First-principles data

Crystal & Space group & Theory & m$_{spin}$(Eu) [μ_B] \\
\hline
EuAuSb & P63/mmc & HSEsol & 6.96 \\